Calculated properties

When rhombohedral Al4C3 (R-3m) is calculated with GGA-PBEsol, the conventional cell volume (hexagonal axes, Z = 3) is 241.2 Å³.
When RbSiH3 (R3m) is calculated with r²SCAN, the unit cell volume (hexagonal axes) is 310.9 Å³ and the number of atoms in the cell is 15.